niobium manganese germanide (Nb4Mn2Ge) [Cmmm, No. 65] / r²SCAN / G-modulus 103 GPa / Young modulus 254 GPa
CaAg2Au9 [R-3m] / r²SCAN / Ca 3d PDOS at EF (states/eV/Ca atom) 0.25 / Ag 4d PDOS at EF (states/eV/Ag atom) 0.027 / Au 5d PDOS at EF (states/eV/Au atom) 0.087
ytterbium ruthenium silicide (YbRu2Si2) [I4/mmm, No. 139] / r²SCAN / average interband contribution to Im(ε) in the 800–2500 nm range 31
film of R-3m AgInO2 (01-12) on Pmn21 AgCd2GaS4 (100) / r2SCAN+rVV10 / ideal work of separation 0.762 J m⁻² / d_min (film–substrate) 1.91 Å / potential step due to the interface dipole -0.542 eV
beta-vanadium(V) oxide [P21/m, No. 11], F substituting for O, defect on 2e at 0.68, 0.25, 0.0, at the chemical potentials of the phases the host would decompose to / r2SCAN+rVV10 with HSE06 band edges (remark: further charges may be stable) / energy of formation for net charge +1 with the electron chemical potential at the VBM -1.94 eV
film of P63/mmc Ti3Al (10-10) on I4/mmm Bi2O2Se (112) / r2SCAN+rVV10 / d_min (film–substrate) 1.85 Å
InAlS2 [I4/mcm], neutral S vacancy, 32-atom cell / r²SCAN / mean outward NN displacement Δr around the defect -0.224 Å / largest atomic shift in the host crystal 0.228 Å
FePt3Ni3 [R3m] / GGA-PBEsol / lattice parameter a 2.655 Å / c 44.21 Å / crystal density 15.09 g/cm^3 / average nearest-neighbor distance 2.511 Å
Sc-Mg-Ti compound ScMgTi [P4/nmm, No. 129] / r2SCAN+SOC / local orbital moment on Ti for spin quantisation along the c axis -0.011 Bohr magnetons
tellurite (tellurium dioxide), Te self-interstitial, in the growth limit that most favours this defect / r2SCAN+rVV10 with HSE06 band edges (remark: further charges may be stable) / energy of formation for net charge +4 with the electron chemical potential at the VBM -2.21 eV / energy of formation for net charge +3 with the electron chemical potential at the VBM -0.73 eV / energy of formation for net charge +2 with the electron chemical potential at the VBM -0.26 eV / energy of formation for net charge +1 with the electron chemical potential at the VBM 2.04 eV / energy of formation for net charge 0 with the electron chemical potential at the VBM 3.90 eV
Cu2ZnSiSeS3 [Cm], electrons / HSE06+SOC / absolute Seebeck coefficient S(T = 900 K) at doping level N = 1e+18 cm⁻³ -473 uV/K / absolute Seebeck coefficient S(T = 900 K) at doping level N = 1e+19 cm⁻³ -283 uV/K / absolute Seebeck coefficient S(T = 900 K) at doping level N = 1e+20 cm⁻³ -152 uV/K
Cs2Se2O7 [P1, No. 1], gap: HSE06, wavelength: 589, thickness: 500 / r2SCAN with independent particles and HSE06's gap, at 589 nm / index of refraction at λ = 589 nm (if hν is below the direct bandgap) 1.63 / birefringence at 589 nm (if below the direct band gap) 0.016
strontium tantalum oxide (SrTaO3) [Pnma, No. 62] / r²SCAN / enthalpy of formation -3.1 eV atom⁻¹
aluminium sulfide (Al2S3) [C2/m, No. 12] / r²SCAN / E_above_hull 28 meV/atom / E_coh 4.42 eV atom⁻¹ / crystal density 2.65 g/cm^3; vs lab value: Al2S3 (P61): cohesive energy = 4.59 eV per atom (heats of formation); Al2S3 (wurtzite): density = 2550 kg/m³
lanthanum palladium antimonide (La3Pd4Sb4) [Immm, No. 71] / r²SCAN / enthalpy of formation -1.1 eV atom⁻¹
europium titanium oxide (Eu3Ti2O5) [Immm, No. 71] / HSE / magnitude of the largest Eu magnetic moment within atomic spheres 6.78 Bohr magnetons / magnitude of the largest Ti magnetic moment within atomic spheres 0.15 Bohr magnetons
Mg-Cu-In compound Mg3Cu8In [P3m1, No. 156] / r²SCAN / reflectance at 450 nm 64 % / reflectance at 550 nm 67 % / reflectance at 633 nm 72 % / reflectance at 650 nm 73 %
Cr-Co-Pt compound CrCoPt6 [P4mm, No. 99] / LDA (VWN) / DOS within ~0.4 eV of EF 1.342 states/eV per atom / largest on-site spin moment 2.425 Bohr magnetons
cesium silver magnesium fluoride (Cs2AgMg2F7) [I4/mmm, No. 139] / r²SCAN / E_above_hull 30 meV/atom / E_coh 4.24 eV atom⁻¹ / crystal density 4.92 g/cm^3
barium aluminum antimonide (Ba3AlSb3) [Cmce, No. 64], conduction electrons / r2SCAN+SOC (remark: The undoped crystal's own electrons and holes change the coefficient by 10 μV/K or more up to 10¹⁸ per cm³ at 600 K and up to 10¹⁹ at 900 K, and the second set's often at heavier doping and lower temperature too. Those values hang on the gap, and on giving electrons and holes the same relaxation time. r2SCAN usually makes a gap too narrow. HSE06 gives these bands a gap of 0.80 eV) / absolute Seebeck coefficient S(T = 600 K) at doping level N = 1e+18 cm⁻³ -505 uV/K / absolute Seebeck coefficient S(T = 600 K) at doping level N = 1e+19 cm⁻³ -335 uV/K / absolute Seebeck coefficient S(T = 600 K) at doping level N = 1e+20 cm⁻³ -161 uV/K
indium niobium fluoride (InNbF6) [Fm-3m, No. 225] / r2SCAN shifted to the HSE06 gap / direct absorption onset at α = 10 μm⁻¹ 6.25 eV / direct contribution to the absorption coefficient at 589 nm 0.00 per μm / photovoltaic efficiency limit of a 0.5 μm film from direct optical transitions 0.0 %
Y2ScPd [P4/mmm] / r²SCAN / width of the photon-energy range with hyperbolic dispersion 0.00 eV / average interband contribution to Im(ε) in the 800–2500 nm range 28
wurtzite aluminum arsenide, Al self-interstitial / r2SCAN with HSE06 band edges (remark: further charges may be stable) / number of unpaired spins in charge state +2 1 / number of unpaired spins in charge state +1 0.00
Ru-Rh-Pt compound RuRh5Pt2 [I4/mmm, No. 139] / r²SCAN / Fermi-level density of states g(EF) in the presence of SOC 1.10 per eV per atom / cohesive energy with SOC 5.36 eV atom⁻¹
Ba-In-Ga compound Ba5InGa5 [P-6m2, No. 187] / r²SCAN / B0 27 GPa
Ti3O3N2 [Cm, No. 8], C substituting for N, Wyckoff position 2a at (0.56, 0, 0.36), chemical potentials set by the host's decomposition phases / r2SCAN with HSE06 band edges (remark: further charges may be stable) / energy of formation for net charge +1 with the electron chemical potential at the VBM 2.81 eV / energy of formation for net charge 0 with the electron chemical potential at the VBM 4.38 eV / energy of formation for net charge -1 with the electron chemical potential at the VBM 5.39 eV
Rb6AlSb3 [P21/m], at 300 K / r2SCAN+rVV10 / Λ_median of heat-carrying phonons 7.4 nm / median group velocity of heat-carrying phonons 1.3 km/s / thermal-conductivity-weighted median phonon lifetime 6.0 ps
sodium bismuth sulfide (Na2BiS3) [P-1, No. 2] / r²SCAN / E_above_hull 63 meV/atom / E_coh 3.07 eV atom⁻¹ / crystal density 4.01 g/cm^3 / E_form (SOC) -0.813 eV atom⁻¹
Fe-Ru-Pd-Ni compound Fe7Ru3PdNi3 [P4mm, No. 99] / PET-OMat-S (machine-learned potential) / elastic constant C44 125.3 GPa / Poisson's ratio (Voigt–Reuss–Hill average) 0.246 / speed of sound (longitudinal, polycrystalline) 5.210 km/s / transverse sound velocity vt of the polycrystalline aggregate 3.023 km/s / Debye temperature from elastic constants 433.9 K
I41/amd YVO4 (100)/Fm-3m HfO2 (111) stack / r2SCAN+rVV10 with HSE06 band edges / valence-band edge of YVO4 above that of HfO2 -0.49 eV / conduction-band edge of YVO4 above that of HfO2 -1.47 eV
TiTaMoGa [P4mm] / r²SCAN / per-atom electron population of the occupied Ga(4s) states 1.1 / Ga 4s-band center vs. EF (occupied states) -7.16 eV / per-atom electron population of the occupied Ga(4p) states 2.5 / Ga 4p-band center vs. EF (occupied states) -2.98 eV
amorphous In–Ga–Zn–O (16.5 at.% In, 14.8 at.% Ga, 11 at.% Zn and 57.8 at.% O) / r2SCAN+rVV10 (remark: a learned potential made the glass) / clamped-ion relative permittivity 4.18 / static relative permittivity 14.9